When SrMg2Bi2 (space group P-3m1) is calculated with r²SCAN+rVV10, the constant-volume specific heat capacity at 298 K is 0.216 kJ/(kg K).